Simulation summary

r2SCAN meta-GGA gives orthorhombic Ga2CuLa3 in Pnma a minimum Cu–Ga interatomic distance of 2.67 Å and a minimum La–Cu interatomic distance of 3.06 Å.
r2SCAN meta-GGA predicts that orthorhombic Cs3IO5 in Cmcm has a minimum I–O interatomic distance of 1.83 Å and a minimum Cs–O interatomic distance of 2.94 Å.
r2SCAN meta-GGA gives Sr3YSn6 in R-3c a minimum Sn–Sn interatomic distance of 2.85 Å, a minimum Y–Sn interatomic distance of 3.18 Å and a minimum Sr–Sn interatomic distance of 3.36 Å.
r2SCAN meta-GGA predicts that orthorhombic PdNbP2 in Pnma has a minimum Pd–P interatomic distance of 2.41 Å and a minimum Nb–P interatomic distance of 2.54 Å.
r2SCAN meta-GGA gives Sc6Ga2O in Fm-3m a minimum Sc–O interatomic distance of 2.20 Å and a minimum Sc–Ga interatomic distance of 3.09 Å.
r2SCAN+U predicts that CsCoVF6 in P-1 has a minimum V–F interatomic distance of 1.91 Å, a minimum Co–F interatomic distance of 1.99 Å and a minimum Cs–F interatomic distance of 3.11 Å.
r2SCAN+rVV10 gives AgCdBr3 in P21/m a minimum Cd–Br interatomic distance of 2.72 Å and a minimum Ag–Br interatomic distance of 2.77 Å.
r2SCAN meta-GGA gives LiAsO3 in C2/c a minimum As–O interatomic distance of 1.64 Å and a minimum Li–O interatomic distance of 1.93 Å.
r2SCAN meta-GGA gives cubic Bi13O20 in I23 a minimum Bi–O interatomic distance of 2.07 Å.
r2SCAN+U gives rhombohedral CeAg2CsBr6 in R3 a minimum Ag–Br interatomic distance of 2.87 Å, a minimum Ce–Br interatomic distance of 2.92 Å and a minimum Cs–Br interatomic distance of 3.52 Å.
r2SCAN meta-GGA predicts that tetragonal InCu2La5 in I4/mcm has a minimum Cu–Cu interatomic distance of 2.96 Å, a minimum La–Cu interatomic distance of 3.06 Å and a minimum La–In interatomic distance of 3.40 Å.
r2SCAN meta-GGA predicts that cubic Ir4InSe8 in F-43m has a minimum Ir–Se interatomic distance of 2.47 Å and a minimum In–Se interatomic distance of 2.62 Å.
r2SCAN+rVV10 predicts that trigonal Cs3RbSe2O6 in P-3m1 has a minimum Se–O interatomic distance of 1.70 Å, a minimum Rb–O interatomic distance of 2.78 Å and a minimum Cs–O interatomic distance of 3.07 Å.
r2SCAN meta-GGA gives monoclinic Ba5Si in C2/m a minimum Ba–Si interatomic distance of 3.36 Å and a minimum Ba–Ba interatomic distance of 3.70 Å.
r2SCAN meta-GGA gives monoclinic PdGeBi in C2/m a minimum Pd–Ge interatomic distance of 2.52 Å and a minimum Pd–Bi interatomic distance of 2.82 Å.
r2SCAN meta-GGA gives TiPd4Au in Cmme a minimum Ti–Pd interatomic distance of 2.63 Å, a minimum Pd–Pd interatomic distance of 2.76 Å and a minimum Pd–Au interatomic distance of 2.77 Å.
r2SCAN meta-GGA predicts that rhombohedral SnAu4Mg2Y in R-3m has a minimum Mg–Au interatomic distance of 2.77 Å, a minimum Au–Sn interatomic distance of 2.97 Å and a minimum Y–Au interatomic distance of 3.03 Å.
r2SCAN meta-GGA predicts that Ba7Ga(BO3)6 in R-3 has a minimum B–O interatomic distance of 1.37 Å, a minimum Ga–O interatomic distance of 2.01 Å and a minimum Ba–O interatomic distance of 2.63 Å.
r2SCAN meta-GGA gives orthorhombic CuNiLaCa in Amm2 a minimum Ni–Cu interatomic distance of 2.52 Å, a minimum La–Ni interatomic distance of 2.98 Å and a minimum Ca–Cu interatomic distance of 3.01 Å.
r2SCAN meta-GGA gives NaCuO2 in C2/m a minimum Cu–O interatomic distance of 1.83 Å and a minimum Na–O interatomic distance of 2.35 Å.
r2SCAN+rVV10 predicts that triclinic C18H20Cd2N10O12 in P-1 has a minimum O–H interatomic distance of 0.97 Å, a minimum C–H interatomic distance of 1.08 Å, a minimum C–O interatomic distance of 1.24 Å, a minimum C–N interatomic distance of 1.32 Å and a minimum Cd–N interatomic distance of 2.30 Å.
r2SCAN meta-GGA predicts that orthorhombic Zn3Rh2Li in Cmmm has a minimum Rh–Zn interatomic distance of 2.51 Å and a minimum Li–Zn interatomic distance of 2.58 Å.
r2SCAN+rVV10 predicts that triclinic C10H8N2O4S in P-1 has a minimum C–H interatomic distance of 1.08 Å, a minimum H–N interatomic distance of 1.09 Å, a minimum O–N interatomic distance of 1.23 Å, a minimum C–O interatomic distance of 1.24 Å, a minimum C–C interatomic distance of 1.38 Å and a minimum C–S interatomic distance of 1.71 Å.
r2SCAN+rVV10 gives monoclinic Ga2CdSe2S2 in C2 a minimum Ga–S interatomic distance of 2.29 Å, a minimum Ga–Se interatomic distance of 2.40 Å and a minimum Cd–S interatomic distance of 2.54 Å.